Q: What does PBEsol give for TaMo₂W₃Al₂ in C2?
A: The volume of the conventional unit cell is 246.4 Å³ and the number of formula units Z is 2.

Task: estimate the r2SCAN result for Mo2Tc2C3 in P-6m2.
Answer: volume of the conventional unit cell 301.0 Å³ and number of formula units Z 4